Simulation summary

crystal & symmetry & method & result \\
\hline
Bi$_{2}$BaO$_{4}$ & C2/m, no. 12 & r2SCAN+rVV10 & computed direct band gap 3.07 eV \\
BiHgO2I & C2/c & DD-r2SCANH with spin-orbit coupling & computed VBM–CBM gap 2.54 eV \\
sulfurous dichloride (SOCl$_{2}$) & C2, no. 5 & r2SCAN+D4 & mean atomic volume 23.9 Å3/atom \\
MoWGe & R3m, no. 160 & DFT-PBEsol & lowest ω$_{opt}$(Γ) (< 0 if imaginary) 90.00 cm-1; phonon-limited basal-plane resistivity at 300 K 52.84 μΩ·cm; phonon contribution to the c-axis resistivity at 300 K 80.69 μΩ·cm; electron-phonon coupling strength λ 0.841; mean free path l$_{e}$ of conduction electrons at 300 K 2.747 nm \\